First-principles data

Formula & System & Method & Remark & Result \\
\hline
rhombohedral YOF & diffusion of interstitial calcium, 2+ charge state & HSE & In r2SCAN the search met a form with two or more host atoms on other elements' sites, 2.2 eV under the path's top & migration barrier (in all three dimensions) 3.82 eV \\
Si & oxygen–vacancy pair moving on the silicon sublattice, 1- charge state, unpaired electrons: 1 & RPA+ on HSE06's orbitals & The program warned of excitonic_instability at the lowest form or on the highest hop, so an electronic state may not be the lowest; In HSE06 the form with 3 unpaired electrons is 0.09 eV lower, and its own barrier is 2.28 eV; The program warned of gap_may_close and lost_moment; this method missed its lab check & migration barrier (in all three dimensions) 1.52 eV \\
monoclinic HfO$_2$ & diffusion of interstitial copper, 1+ charge state & HSE & - & migration barrier (within the (1 0 0) plane) 1.90 eV \\
ordered zinc-blende Si$_{0.5}$Ge$_{0.5}$ & diffusion of interstitial vanadium, 2+ charge state, unpaired electrons: 3 & HSE & - & migration barrier (in all three dimensions) 1.45 eV \\